| Compound | Symmetry | Method | Result |
|---|---|---|---|
| SiGe | R$\bar{3}$m, #166 | DFT (PBEsol) | volume of the unit cell (hexagonal axes) 257.4 Å³; number of formula units Z 6; volume per atom 21.45 Å³ |
| CsBi5Co6O17 | C2 | r²SCAN+rVV10 | volume of the unit cell 1801 Å³; number of atoms in the cell 116; volume per atom 15.53 Å³ |
| Mg$_{2}$PtAg intermetallic | Fm$\bar{3}$m, #225 | BEEF-vdW | volume of the unit cell 278.6 Å³; number of formula units Z 4 |
| barium sulfide (BaS$_{7}$) | C2, #5 | r2SCAN meta-GGA | volume of the unit cell (16 atoms) 461.1 Å³ |
| Li$_{2}$BaAsP | I4mm, #107 | PET-MAD-S 1.6 (machine-learned potential) | volume of the unit cell 209.2 Å³; number of atoms in the cell 10 |
| potassium scandium fluoride (KScF$_{4}$) | I$\bar{4}$m2, #119 | PET-MAD-S 1.6 (machine-learned potential) | volume of the unit cell 193.7 Å³; number of atoms in the cell 12 |
| scandium indium gallium selenide (Sc$_{2}$InGaSe$_{6}$) | P$\bar{3}$m1, #164 | MACE-MPA-0+D3(BJ) (machine-learned potential) | volume of the unit cell 255.8 Å³; number of atoms in the cell 10 |
| NiAu$_{5}$In$_{4}$ intermetallic | C2/m, #12 | TM | volume of the unit cell 396.8 Å³; number of formula units Z 2 |
| indium bismuth oxide (InBiO$_{4}$) | Cmmm, #65 | HSE06 hybrid DFT | volume of the unit cell (Z = 2) 158.3 Å³ |
| Fe3Cd | P42/mcm | r2SCAN meta-GGA | volume of the unit cell (Z = 4) 223.5 Å³; volume per atom 13.97 Å³ |
| potassium platinum uranium oxide (K$_{2}$PtU$_{3}$O$_{12}$) | R$\bar{3}$m, #166 | r2SCAN meta-GGA | volume of the unit cell (hexagonal axes, Z = 3) 965.0 Å³ |
| copper platinum molybdenum sulfide (CuPtMo$_{2}$S$_{6}$) | P312, #149 | r²SCAN+rVV10 | volume of the unit cell 1066 Å³; number of formula units Z 6 |
| rhodium silicide (RhSi) | Pnma, #62 | r2SCAN meta-GGA | volume of the unit cell (Z = 4) 109.2 Å³; volume per atom 13.65 Å³ |
| ordered In0.2Ga0.2Al0.6As | Imm2 | DFT (PBEsol) | volume of the unit cell 477.0 Å³; number of atoms in the cell 20; volume per atom 23.85 Å³ |
| Hg$_{2}$Zn$_{2}$S$_{3}$Te | P4mm, #99 | DFT (PBEsol) | volume of the unit cell 170.8 Å³; number of atoms in the cell 8 |
| LaFeCu$_{4}$Sn intermetallic | Pnma, #62 | DFT (PBE) | volume of the unit cell (Z = 4) 467.3 Å³ |
| Sc$_{25}$Pt$_{4}$Au$_{21}$Sn$_{21}$Sb$_{4}$ | R3m, #160 | r²SCAN+rVV10 | volume of the unit cell (hexagonal axes, 225 atoms) 4975 Å³; volume per atom 22.11 Å³ |
| yttrium carbide (YC$_{2}$) | C2/c, #15 | HSE06 hybrid DFT | volume of the unit cell (Z = 4) 167.6 Å³ |
| SnPbSSe | P3m1 | DFT (PBEsol) | volume of the unit cell (Z = 1) 106.8 Å³ |
| indium gallium antimonide (InGaSb$_{2}$) | P4/mmm, #123 | DFT-LDA | volume of the unit cell 101.1 Å³; number of formula units Z 1; volume per atom 25.27 Å³ |
| Y2Mn3RuGe4 | P-4m2 | r2SCAN meta-GGA | volume of the unit cell 177.2 Å³; number of formula units Z 1; volume per atom 17.72 Å³ |
| zirconium hafnium titanium oxide (ZrHfTi$_{2}$O$_{8}$) | C222, #21 | MACE-MPA-0 (machine-learned potential) | volume of the unit cell 317.1 Å³; number of formula units Z 2 |
| AlGa$_{2}$ intermetallic | I4/mmm, #139 | r²SCAN+SOC | volume of the unit cell (Z = 2) 101.8 Å³ |
| NbPSe$_{3}$ | R$\bar{3}$, #148 | r²SCAN+rVV10 | volume of the unit cell (hexagonal axes) 663.0 Å³; number of atoms in the cell 30; volume per atom 22.10 Å³ |